First-principles data

## Ti3MnN in Cmcm
r²SCAN results
net magnetic moment μ: 0.0 μB per atom

## wurtzite ZnO in P63mc, Cu on Zn's site next to a vacancy of O
r²SCAN results
metastable charge-state transition level (+/0) referenced to the VBM: 1.05 eV
metastable charge-state transition level (0/-) referenced to the VBM: 0.78 eV

## CeLuCu2O2Te2 in P4mm
r²SCAN results
net magnetic moment μ: 0.1 μB per atom

## Ca2BiO4 in Fd-3m
r²SCAN results
net magnetic moment μ: 0.0 μB per atom

## C17H15BF2N2O2 in P-1
r2SCAN+rVV10 shifted to the HSE06 gap results
refractive index at 589 nm for light polarized at 22° to a: 1.56
refractive index at 589 nm at 14° to the c axis: 1.86
refractive index at 589 nm in a direction 37° from the b axis: 3.62

## TlPr(SeO3)2 in C2/c
r2SCAN shifted to the HSE06 gap results
refractive index at 589 nm at 23° to the c axis: 1.90
refractive index at 589 nm for light polarized at 41° to a: 1.99
refractive index at 589 nm for light polarized along b: 2.02

## MgFeGe in P4/nmm, (001) surface plane
r2SCAN+rVV10 results
surface energy per unit area: 1.0 J/m^2

## barium pyrovanadate in P-1, (001) surface plane, top layer O, then O and BaO2 and, on the other side, top layer O, then BaO3
r²SCAN results
surface energy γ̄ (mean of top and bottom surfaces): 0.43 J/m^2
filled surface-state position with respect to the VB maximum: 0.25 eV
tensile surface stress averaged over both faces and all in-plane directions: 0.3 N/m

## cubic RbF(100) on top of tetragonal BaSrTi2O6(110) [perovskite (100)]
r2SCAN+rVV10 results
ideal work of separation: 1.71 J/m^2
shortest film–substrate distance: 2.07 angstrom
interfacial dipole shift: -2.65 eV

## Nb2RhSi2 in C2/m
r²SCAN results
EFG V_zz (Rh): 3.82 ×10²¹ V/m²
Rh quadrupolar asymmetry parameter η_Q: 0.46

## Sr2La2O5 in C2/m
r²SCAN results
first-step gravimetric water uptake from ice, relative to the starting solid: 6.8 %

## BaSrBiSbO6 in P-1
HSE06 results
calculated VBM–CBM gap: 2.9 eV

## TlBe2F5 in C2/c
r²SCAN results
ΔE_hull: 3 meV atom⁻¹
cohesive energy (E_coh): 4.89 eV/atom
D_calc: 4.61 g/cm^3
formation energy with SOC: -3.105 eV/atom

## InWN3 in Pbca
r²SCAN results
V/N: 14 A^3/atom

## Cu2NpBr6 in P2_1/c
r2SCAN+rVV10 shifted to the HSE06 gap results
calculated energy difference ΔE (absorption onset minus band gap): 0.02 eV
lowest photon energy with direct absorption coefficient α_dir ≥ 10 μm⁻¹: 2.55 eV
coefficient of direct absorption for 589 nm light: 0.00 per μm
theoretical maximum power conversion efficiency of a 0.5 μm thick solar cell from direct absorption: 15.8 %

## gamma′-trinickel aluminide in Pm-3m, +3.6% biaxial strain in the (110) plane
EAM (force field) results
lowest optical phonon frequency at Γ (imaginary shown as negative): 192.7 1/cm

## AuInO2 in R-3m, at 600 K
r²SCAN results
lattice contribution to the thermal conductivity parallel to a: 8.7 W m⁻¹ K⁻¹
b-axis lattice thermal conductivity: 8.7 W m⁻¹ K⁻¹
lattice part of the thermal conductivity along c: 14 W m⁻¹ K⁻¹

## antifluorite potassium telluride, Te-site F, in the growth that favours it most
r2SCAN+rVV10 with HSE06 band edges results
defect formation energy E^f for a mid-gap Fermi level: 0.87 eV

## ordered Ga0.625Al0.375As0.5Sb0.5 in Cm, neutral As on the Sb site (site 3 of 4), 32-atom cell, from the pure elements
r²SCAN results
formation enthalpy: -0.6 eV

## Cs2Te2 in Pbam
r2SCAN+rVV10 results
average Bader charge of Cs: 0.75 e
average Bader charge of Te: -0.75 e

## CsBiCd2Br8 in C2/m
r2SCAN+rVV10 results
formation energy from the elements: -1.1 eV/atom

## Co3Ge2O5Cl4 in Cm
r2SCAN+U+rVV10 results
E_exfol: 15.9 meV/Å²

## HgBe2In2Cl6 in P-1
r2SCAN+rVV10 results
n(Hg 5d) per atom summed over filled states: 10
normalized first moment of the occupied Hg 5d projected density of states about the VBM: -5.46 eV
n(In 5s) per atom summed over filled states: 1.8
normalized first moment of the occupied In 5s projected density of states about the VBM: -2.86 eV
n(In 5p) per atom summed over filled states: 1.0
n(Cl 3p) per atom summed over filled states: 5.4

## Au4Sb2Te3 in C2/m
r2SCAN+rVV10 results
ħω_p (intraband, unscreened): 5.38 eV
minimum Drude plasma frequency over polarization directions: 4.69 eV
lowest volume plasmon energy E_p: 15.38 eV
plasmonic quality factor −ε_1/ε_2 at 633 nm: 1.2
solar absorptance at zero transmittance: 20 %
light transmittance τ_v of a 10 nm layer: 17 %

## L12 MnPt3 in Pm-3m
r²SCAN results
D_calc: 17.79 g/cm^3
formation energy with respect to competing phases: -40 meV atom⁻¹
cohesive energy (E_coh): 5.56 eV/atom
density of states at the Fermi level: 0.72 per eV per atom

## La2TiVN5 in Cmc2_1
r²SCAN results
C11: 299 GPa
C12: 105 GPa
C13: 72.7 GPa
C22: 209 GPa
C23: 126 GPa
C33: 180 GPa

## hexagonal AlN(11-20)/trigonal GaPO4(10-10) heterointerface
r2SCAN+rVV10 with HSE06 band edges results
VBO (AlN − GaPO4): 0.636 eV
CBO (AlN − GaPO4): -0.433 eV

## CsLi2HoI6 in R-3
r2SCAN+rVV10 results
splitting of the top two valence bands: 0.00 eV

## Be2Sn2As3P in C2, Sb on Sn's site
r2SCAN with HSE06 band edges results
300 K emission peak width (FWHM) for capture of a VBM hole by the 0 charge state: 0.24 eV

## MgV2B6 in R-3m, (11-23) surface plane, slab: large
r²SCAN results
H adsorption energy (r2SCAN): -1.12 eV
N adsorption energy (r2SCAN): -1.33 eV
E_ads(H) − E_ads(N) (r2SCAN): 0.21 eV

## CsCl-type ScZn, (110) surface plane, 4.7 Å film
r²SCAN results
electron work function: 3.8 eV

## Eu2Mo2O7 in R-3m
r2SCAN+U results
Bader volume averaged over Eu sites: 15.3 Å3
Bader volume averaged over Mo sites: 10.5 Å3
Bader volume averaged over O sites: 12.9 Å3